Simulation summary

Calculations on Sr2Ir3Ge [R-3m] with r2SCAN yield a Sr 4d partial density of states at the Fermi level per eV per Sr atom of 0.14, an Ir 5d partial density of states at the Fermi level per eV per Ir atom of 0.74, a Ge 4s partial density of states at the Fermi level per eV per Ge atom of 0.075 and a Ge 4p partial density of states at the Fermi level per eV per Ge atom of 0.26.
With r2SCAN, we obtain for FePd6Ga [P4/mmm] a Fe 3d partial density of states at the Fermi level per eV per Fe atom of 0.45, a Pd 4d partial density of states at the Fermi level per eV per Pd atom of 0.64, a Ga 4s partial density of states at the Fermi level per eV per Ga atom of 0.13 and a Ga 4p partial density of states at the Fermi level per eV per Ga atom of 0.16.
Calculations on hexagonal MnNb₃Se₆ [P6₃22] with r2SCAN yield a Mn 3d partial density of states at the Fermi level per eV per Mn atom of 0.15, a Nb 4d partial density of states at the Fermi level per eV per Nb atom of 0.89 and a Se 4p partial density of states at the Fermi level per eV per Se atom of 0.10.
With r2SCAN, we obtain for La2Pd4Ge3As [P4mm] an As 4p partial density of states at the Fermi level per eV per As atom of 0.22.
Calculations on Y3IrIn3Si2 [P-62m] with r2SCAN yield an Y 4d partial density of states at the Fermi level per eV per Y atom of 0.41, an Ir 5d partial density of states at the Fermi level per eV per Ir atom of 0.16, an In 5s partial density of states at the Fermi level per eV per In atom of 0.011, an In 5p partial density of states at the Fermi level per eV per In atom of 0.11 and a Si 3p partial density of states at the Fermi level per eV per Si atom of 0.068.
Calculations on La3Mg2Ag3 [P63/mcm] with r2SCAN yield a La 5d partial density of states at the Fermi level per eV per La atom of 1.42, a La 4f partial density of states at the Fermi level per eV per La atom of 0.13 and an Ag 4d partial density of states at the Fermi level per eV per Ag atom of 0.053.
With r2SCAN, we obtain for Zr3PdPtAuZn3 [P-6] a Zr 4d partial density of states at the Fermi level per eV per Zr atom of 1.15, a Pd 4d partial density of states at the Fermi level per eV per Pd atom of 0.16, a Pt 5d partial density of states at the Fermi level per eV per Pt atom of 0.20, an Au 5d partial density of states at the Fermi level per eV per Au atom of 0.080 and a Zn 3d partial density of states at the Fermi level per eV per Zn atom of 0.010.
Calculations on monoclinic NPtSr₄ [C2/c] with r2SCAN yield a Sr 4d partial density of states at the Fermi level per eV per Sr atom of 0.43, a Pt 5d partial density of states at the Fermi level per eV per Pt atom of 0.081 and a N 2p partial density of states at the Fermi level per eV per N atom of 0.25.
With r2SCAN, we obtain for monoclinic CoRh₂Se₄ [C2/m] a Co 3d partial density of states at the Fermi level per eV per Co atom of 0.047, a Rh 4d partial density of states at the Fermi level per eV per Rh atom of 0.016 and a Se 4p partial density of states at the Fermi level per eV per Se atom of 0.013.
Calculations on tetragonal Bi₄Ni [P4/nbm] with r2SCAN+rVV10 yield a Ni 3d partial density of states at the Fermi level per eV per Ni atom of 0.55, a Bi 6s partial density of states at the Fermi level per eV per Bi atom of 0.042 and a Bi 6p partial density of states at the Fermi level per eV per Bi atom of 0.41.
With r2SCAN, we obtain for Y3Mn2Ru4 [P-1] an Y 4d partial density of states at the Fermi level per eV per Y atom of 0.47, a Mn 3d partial density of states at the Fermi level per eV per Mn atom of 0.43 and a Ru 4d partial density of states at the Fermi level per eV per Ru atom of 0.77.
With r2SCAN, we obtain for monoclinic NiPtZr₂ [P2₁/m] a Zr 4d partial density of states at the Fermi level per eV per Zr atom of 0.54, a Ni 3d partial density of states at the Fermi level per eV per Ni atom of 0.22 and a Pt 5d partial density of states at the Fermi level per eV per Pt atom of 0.093.
Calculations on monoclinic Ba₂Se₃Y [C2/m] with r2SCAN+rVV10 yield a Ba 5d partial density of states at the Fermi level per eV per Ba atom of 0.50, an Y 4d partial density of states at the Fermi level per eV per Y atom of 0.68 and a Se 4p partial density of states at the Fermi level per eV per Se atom of 0.043.
Calculations on CaLa2MgN [P4/mmm] with r2SCAN+rVV10 yield a Ca 3d partial density of states at the Fermi level per eV per Ca atom of 0.50, a La 5d partial density of states at the Fermi level per eV per La atom of 1.32, a La 4f partial density of states at the Fermi level per eV per La atom of 0.079 and a N 2p partial density of states at the Fermi level per eV per N atom of 0.050.
With r2SCAN, we obtain for tetragonal BiGa₂Rh₅Y₂ [P4/mbm] an Y 4d partial density of states at the Fermi level per eV per Y atom of 0.20, a Rh 4d partial density of states at the Fermi level per eV per Rh atom of 0.25, a Ga 4s partial density of states at the Fermi level per eV per Ga atom of 0.052, a Ga 4p partial density of states at the Fermi level per eV per Ga atom of 0.12, a Bi 6s partial density of states at the Fermi level per eV per Bi atom of 0.062 and a Bi 6p partial density of states at the Fermi level per eV per Bi atom of 0.16.
Calculations on tetragonal AuMg₆Zn [I4/mmm] with r2SCAN yield an Au 5d partial density of states at the Fermi level per eV per Au atom of 0.044 and a Zn 3d partial density of states at the Fermi level per eV per Zn atom of 0.004.
With r2SCAN, we obtain for triclinic Mo₃NiS₄ [P1̄] a Ni 3d partial density of states at the Fermi level per eV per Ni atom of 0.67, a Mo 4d partial density of states at the Fermi level per eV per Mo atom of 0.45 and a S 3p partial density of states at the Fermi level per eV per S atom of 0.16.
With r2SCAN, we obtain for cubic IrPSr [P2₁3] a Sr 4d partial density of states at the Fermi level per eV per Sr atom of 0.15, an Ir 5d partial density of states at the Fermi level per eV per Ir atom of 0.24 and a P 3p partial density of states at the Fermi level per eV per P atom of 0.17.
Calculations on LaYCoCu [Amm2] with r2SCAN yield a La 5d partial density of states at the Fermi level per eV per La atom of 0.70, a La 4f partial density of states at the Fermi level per eV per La atom of 0.088, an Y 4d partial density of states at the Fermi level per eV per Y atom of 0.70, a Co 3d partial density of states at the Fermi level per eV per Co atom of 0.35 and a Cu 3d partial density of states at the Fermi level per eV per Cu atom of 0.063.
Calculations on orthorhombic FeTa₆W₅ [Immm] with r2SCAN yield a Ta 5d partial density of states at the Fermi level per eV per Ta atom of 0.33, a W 5d partial density of states at the Fermi level per eV per W atom of 0.51 and a Fe 3d partial density of states at the Fermi level per eV per Fe atom of 0.65.
Calculations on monoclinic AuBaPdSb₂ [P2₁/m] with r2SCAN+rVV10 yield a Ba 5d partial density of states at the Fermi level per eV per Ba atom of 0.26, a Pd 4d partial density of states at the Fermi level per eV per Pd atom of 0.24, an Au 5d partial density of states at the Fermi level per eV per Au atom of 0.12, a Sb 5s partial density of states at the Fermi level per eV per Sb atom of 0.029 and a Sb 5p partial density of states at the Fermi level per eV per Sb atom of 0.45.
With r2SCAN, we obtain for tetragonal In₃La₂Sc [P4/mmm] a La 5d partial density of states at the Fermi level per eV per La atom of 0.74, a La 4f partial density of states at the Fermi level per eV per La atom of 0.10, a Sc 3d partial density of states at the Fermi level per eV per Sc atom of 0.83, an In 5s partial density of states at the Fermi level per eV per In atom of 0.049 and an In 5p partial density of states at the Fermi level per eV per In atom of 0.25.
Calculations on tetragonal MoNb₂Pd [P4/mmm] with r2SCAN yield a Nb 4d partial density of states at the Fermi level per eV per Nb atom of 1.15, a Mo 4d partial density of states at the Fermi level per eV per Mo atom of 0.36 and a Pd 4d partial density of states at the Fermi level per eV per Pd atom of 0.46.
Calculations on monoclinic Pa₂PuS₆ [C2/m] with r2SCAN+rVV10 yield a Pa 6d partial density of states at the Fermi level per eV per Pa atom of 0.046, a Pa 5f partial density of states at the Fermi level per eV per Pa atom of 2.81, a Pu 6d partial density of states at the Fermi level per eV per Pu atom of 0.060, a Pu 5f partial density of states at the Fermi level per eV per Pu atom of 0.21 and a S 3p partial density of states at the Fermi level per eV per S atom of 0.017.
Calculations on ScTaB4 [Immm] with r2SCAN yield a Sc 3d partial density of states at the Fermi level per eV per Sc atom of 0.17, a Ta 5d partial density of states at the Fermi level per eV per Ta atom of 0.32 and a B 2p partial density of states at the Fermi level per eV per B atom of 0.043.
Calculations on monoclinic Se₂Ta₃Te₄ [C2/m] with r2SCAN+rVV10 yield a Ta 5d partial density of states at the Fermi level per eV per Ta atom of 0.62, a Te 5s partial density of states at the Fermi level per eV per Te atom of 0.009, a Te 5p partial density of states at the Fermi level per eV per Te atom of 0.22 and a Se 4p partial density of states at the Fermi level per eV per Se atom of 0.12.
Calculations on trigonal HfNNb [P3m1] with r2SCAN yield a Hf 5d partial density of states at the Fermi level per eV per Hf atom of 0.24, a Nb 4d partial density of states at the Fermi level per eV per Nb atom of 0.36 and a N 2p partial density of states at the Fermi level per eV per N atom of 0.037.
With r2SCAN, we obtain for tetragonal AlAu₂LaSn [P4/nmm] a La 5d partial density of states at the Fermi level per eV per La atom of 0.68, a La 4f partial density of states at the Fermi level per eV per La atom of 0.099, an Au 5d partial density of states at the Fermi level per eV per Au atom of 0.076, an Al 3p partial density of states at the Fermi level per eV per Al atom of 0.28, a Sn 5s partial density of states at the Fermi level per eV per Sn atom of 0.032 and a Sn 5p partial density of states at the Fermi level per eV per Sn atom of 0.32.
With r2SCAN, we obtain for orthorhombic FePt₅Rh₂ [Fmmm] a Fe 3d partial density of states at the Fermi level per eV per Fe atom of 0.57, a Rh 4d partial density of states at the Fermi level per eV per Rh atom of 1.36 and a Pt 5d partial density of states at the Fermi level per eV per Pt atom of 0.82.
Calculations on L12 Rh₃Zr [Pm3̄m] with r2SCAN yield a Zr 4d partial density of states at the Fermi level per eV per Zr atom of 0.65 and a Rh 4d partial density of states at the Fermi level per eV per Rh atom of 0.65.
Calculations on orthorhombic Ge₃Sr₃Zn₂ [Cmcm] with r2SCAN yield a Sr 4d partial density of states at the Fermi level per eV per Sr atom of 0.040, a Zn 3d partial density of states at the Fermi level per eV per Zn atom of 0.001, a Ge 4s partial density of states at the Fermi level per eV per Ge atom of 0.008 and a Ge 4p partial density of states at the Fermi level per eV per Ge atom of 0.031.
With r2SCAN+rVV10, we obtain for monoclinic Bi₂GaMg₃ [C2/m] a Ga 4s partial density of states at the Fermi level per eV per Ga atom of 0.19, a Ga 4p partial density of states at the Fermi level per eV per Ga atom of 0.23, a Bi 6s partial density of states at the Fermi level per eV per Bi atom of 0.008 and a Bi 6p partial density of states at the Fermi level per eV per Bi atom of 0.46.